* cubic NaBa4Bi3O12 (space group Im-3m, #229), electron transport: r2SCAN with spin–orbit coupling (PF/τ)_max (300 K) 2.3 ×10¹⁰ W/(m K² s), (PF/τ)_max (600 K) 6.3 ×10¹⁰ W/(m K² s), (PF/τ)_max (900 K) 11 ×10¹⁰ W/(m K² s)
* orthorhombic Cs3AuGe4 (space group Pmmn, #59), electron transport: r2SCAN with spin–orbit coupling (remark: The undoped crystal's own electrons and holes change the coefficient by 10 μV/K or more up to 10¹⁸ per cm³ at 900 K, and the second set's often at heavier doping and lower temperature too. Those values hang on the gap, and on giving electrons and holes the same relaxation time. r2SCAN usually makes a gap too narrow. HSE06 gives these bands a gap of 1.24 eV) (PF/τ)_max (300 K) 7.7 ×10¹⁰ W/(m K² s), (PF/τ)_max (600 K) 17 ×10¹⁰ W/(m K² s), (PF/τ)_max (900 K) 27 ×10¹⁰ W/(m K² s)
* hexagonal Cu3P, electron transport: r2SCAN with spin–orbit coupling (remark: The undoped crystal's own electrons and holes change the coefficient by 10 μV/K or more up to 10²⁰ per cm³ at 300 K, up to 10²¹ at 600 K and up to 10²¹ at 900 K, and the second set's often at heavier doping and lower temperature too. Those values, of which some even have their sign reversed, hang on the overlap, and on giving electrons and holes the same relaxation time. r2SCAN can close a real gap) (PF/τ)_max (300 K) 13 ×10¹⁰ W/(m K² s), (PF/τ)_max (600 K) 17 ×10¹⁰ W/(m K² s), (PF/τ)_max (900 K) 12 ×10¹⁰ W/(m K² s)
* orthorhombic Ba2ScGaO5 (space group Imma, #74), electron transport: HSE06 with spin–orbit coupling (PF/τ)_max (300 K) 3.3 ×10¹⁰ W/(m K² s), (PF/τ)_max (600 K) 9.0 ×10¹⁰ W/(m K² s), (PF/τ)_max (900 K) 16 ×10¹⁰ W/(m K² s)
* monoclinic ZrTiSe4 (space group P2/m, #10), holes: r2SCAN with spin–orbit coupling (remark: The undoped crystal's own electrons and holes change the coefficient by 10 μV/K or more up to 10¹⁹ per cm³ at 300 K, up to 10²⁰ at 600 K and up to 10²⁰ at 900 K, and the second set's often at heavier doping and lower temperature too. Those values hang on the overlap, and on giving electrons and holes the same relaxation time. r2SCAN can close a real gap. HSE06 gives these bands a gap of 0.23 eV) (PF/τ)_max (300 K) 6.7 ×10¹⁰ W/(m K² s), (PF/τ)_max (600 K) 18 ×10¹⁰ W/(m K² s), (PF/τ)_max (900 K) 33 ×10¹⁰ W/(m K² s)
* orthorhombic CsHSi2O5 (space group Pnma, #62), electron transport: HSE06 with spin–orbit coupling (PF/τ)_max (300 K) 2.9 ×10¹⁰ W/(m K² s), (PF/τ)_max (600 K) 8.5 ×10¹⁰ W/(m K² s), (PF/τ)_max (900 K) 15 ×10¹⁰ W/(m K² s)
* monoclinic Bi3InSn2Se8 (space group C2/m, #12), holes: HSE06 with spin–orbit coupling (PF/τ)_max (900 K) 23 ×10¹⁰ W/(m K² s)
* rhombohedral TlIO3 (space group R3m, #160), electron transport: r2SCAN with spin–orbit coupling peak relaxation-time-normalized power factor at 600 K with S at least 100 μV K⁻¹ in absolute value 8.0 ×10¹⁰ W/(m K² s), peak relaxation-time-normalized power factor at 900 K with S at least 100 μV K⁻¹ in absolute value 19 ×10¹⁰ W/(m K² s)
* Ba2ZnGe2O7 (space group P-421m), holes: r2SCAN with spin–orbit coupling (PF/τ)_max (900 K) 11 ×10¹⁰ W/(m K² s)
* monoclinic BaAlTaO5 (space group C2/c, #15), holes: HSE06 with spin–orbit coupling (PF/τ)_max (300 K) 22 ×10¹⁰ W/(m K² s), (PF/τ)_max (600 K) 33 ×10¹⁰ W/(m K² s), (PF/τ)_max (900 K) 36 ×10¹⁰ W/(m K² s)
* half-Heusler HfIrSb, holes: r2SCAN with spin–orbit coupling peak relaxation-time-normalized power factor at 600 K with S at least 100 μV K⁻¹ in absolute value 25 ×10¹⁰ W/(m K² s)
* α-PbO2-type TiO2, electron transport: r2SCAN with spin–orbit coupling (PF/τ)_max (300 K) 33 ×10¹⁰ W/(m K² s), (PF/τ)_max (600 K) 46 ×10¹⁰ W/(m K² s), (PF/τ)_max (900 K) 50 ×10¹⁰ W/(m K² s)
* monoclinic Cu2In2TeS3 (space group C2, #5), electron transport: r2SCAN with spin–orbit coupling (remark: The undoped crystal's own electrons and holes change the coefficient by 10 μV/K or more up to 10¹⁸ per cm³ at 600 K and up to 10¹⁹ at 900 K, and the second set's often at heavier doping and lower temperature too. Those values hang on the gap, and on giving electrons and holes the same relaxation time. r2SCAN usually makes a gap too narrow. HSE06 gives these bands a gap of 1.01 eV) peak relaxation-time-normalized power factor at 900 K with S at least 100 μV K⁻¹ in absolute value 5.6 ×10¹⁰ W/(m K² s)
* monoclinic K3SiTe3 (space group C2/m, #12), electron transport: HSE06 with spin–orbit coupling (PF/τ)_max (300 K) 6.1 ×10¹⁰ W/(m K² s), (PF/τ)_max (600 K) 15 ×10¹⁰ W/(m K² s), (PF/τ)_max (900 K) 20 ×10¹⁰ W/(m K² s)
* rhombohedral CdInAsS (space group R3m, #160), holes: HSE06 with spin–orbit coupling (PF/τ)_max (300 K) 4.4 ×10¹⁰ W/(m K² s), (PF/τ)_max (600 K) 15 ×10¹⁰ W/(m K² s), (PF/τ)_max (900 K) 30 ×10¹⁰ W/(m K² s)
* wurtzite InSb, holes: r2SCAN with spin–orbit coupling (remark: The undoped crystal's own electrons and holes change the coefficient by 10 μV/K or more up to 10¹⁹ per cm³ at 300 K, up to 10¹⁹ at 600 K and up to 10¹⁹ at 900 K, and the second set's often at heavier doping and lower temperature too. Those values, of which some even have their sign reversed, hang on the gap, and on giving electrons and holes the same relaxation time. r2SCAN can close a real gap. HSE06 gives these bands a gap of 0.12 eV) peak relaxation-time-normalized power factor at room temperature with S at least 100 μV K⁻¹ in absolute value 2.8 ×10¹⁰ W/(m K² s), peak relaxation-time-normalized power factor at 900 K with S at least 100 μV K⁻¹ in absolute value 18 ×10¹⁰ W/(m K² s)